DFT results

1. defect chalcopyrite Al2HgSe4(100) slab: r2SCAN+rVV10 surface semilocal IP 6.80 eV, surface electron affinity (semilocal DFT) 4.74 eV
2. TiLiON(0001) slab (space group P-3m1, no. 164): r2SCAN+rVV10 surface semilocal IP 4.96 eV, surface electron affinity (semilocal DFT) 3.64 eV